Calculated properties

Calculations on rock-salt SrTe (Fm-3m) with an optimally tuned hybrid (PBE-based) yield a SR exact-exchange weight from optimal tuning of 41.5 % and a spread of the Wannier function used for tuning of 3.10 Å².

With an optimally tuned hybrid (PBE-based), we obtain for La2ZnO4 (I4/mmm, no. 139) a SR exact-exchange weight from optimal tuning of 22.2 % and a spread of the Wannier function used for tuning of 1.65 Å².

Calculations on LiBaSeF (P4/nmm, no. 129) with an optimally tuned hybrid (PBE-based) yield a SR exact-exchange weight from optimal tuning of 39.7 % and a spread of the Wannier function used for tuning of 2.74 Å².

With an optimally tuned hybrid (PBE-based), we obtain for monoclinic disilver carbonate a SR exact-exchange weight from optimal tuning of 37.7 % and a spread of the Wannier function used for tuning of 1.08 Å².

Calculations on GeSF2 (I-4m2) with an optimally tuned hybrid (PBE-based) yield a SR exact-exchange weight from optimal tuning of 25.7 % and a spread of the Wannier function used for tuning of 1.35 Å².

With an optimally tuned hybrid (PBE-based), we obtain for Cs2Pb2O3 (I2_13, no. 199) a SR exact-exchange weight from optimal tuning of 19.6 % and a spread of the Wannier function used for tuning of 1.78 Å².

Calculations on Na2BiSbO6 (R3, no. 146) with an optimally tuned hybrid (PBE-based) yield a SR exact-exchange weight from optimal tuning of 23.3 % and a spread of the Wannier function used for tuning of 2.42 Å².